[r²SCAN+rVV10 with HSE06 band edges] barium dititanate (10-1) on Ga2AsP(100) [zincblende (110)]: VBM of BaTi2O5 relative to Ga2AsP = -2.71 eV, CBM of BaTi2O5 relative to Ga2AsP = -0.90 eV
[r²SCAN+rVV10 with HSE06 band edges] 4H silicon carbide (11-20) on Ba4As2O(001): VBM of SiC relative to Ba4As2O = -0.80 eV, CBM of SiC relative to Ba4As2O = 1.20 eV
[r²SCAN+rVV10 with HSE06 band edges] calcium fluoride (111) on silica(101) (I-42d), coincidence cell 2: VBM of CaF2 relative to SiO2 = -0.381 eV, CBM of CaF2 relative to SiO2 = 1.28 eV
[r²SCAN+rVV10 with HSE06 band edges] Fm-3m SrO(100) on F-43m AlAs(100): VBM of SrO relative to AlAs = -2.69 eV, CBM of SrO relative to AlAs = 0.11 eV
[r²SCAN+rVV10 with HSE06 band edges] strontium stannate (010) on bismuth oxyiodide (001): VBM of SrSnO3 relative to BiOI = 0.787 eV, CBM of SrSnO3 relative to BiOI = 2.35 eV
[r²SCAN+rVV10 with HSE06 band edges] F-43m SiC(110) on Pnnm RuSb2(110): VBM of SiC relative to RuSb2 = -1.29 eV, CBM of SiC relative to RuSb2 = 0.42 eV
[r²SCAN+rVV10 with HSE06 band edges] copper gallium diselenide (110) on zinc germanium arsenide (110) (remark: not checked against measurements): VBM of CuGaSe2 relative to ZnGeAs2 = -0.44 eV, CBM of CuGaSe2 relative to ZnGeAs2 = -0.09 eV
[r²SCAN+rVV10 with HSE06 band edges] zinc oxide (10-10) on yttrium scandate (110): VBM of ZnO relative to YScO3 = 1.26 eV, CBM of ZnO relative to YScO3 = -2.52 eV
[r²SCAN+rVV10 with HSE06 band edges] antimony telluride (0001) on hexagonal cadmium selenide (0001)A: VBM of Sb2Te3 relative to CdSe = 0.437 eV, CBM of Sb2Te3 relative to CdSe = -0.809 eV
[r²SCAN+rVV10 with HSE06 band edges] cubic boron nitride (110) on BaMg2P2(10-11): VBM of BN relative to BaMg2P2 = -3.20 eV, CBM of BN relative to BaMg2P2 = 0.84 eV
[r²SCAN+rVV10 with HSE06 band edges] R-3 MnTiO3(01-12) on Pmc21 AlInN2(100) [wurtzite (11-20)]: VBM of MnTiO3 relative to AlInN2 = -0.03 eV, CBM of MnTiO3 relative to AlInN2 = 0.82 eV
[r²SCAN+rVV10 with HSE06 band edges] CaGa4O7(20-1) on Ga4GeO8(20-1): VBM of CaGa4O7 relative to Ga4GeO8 = 1.05 eV, CBM of CaGa4O7 relative to Ga4GeO8 = 1.29 eV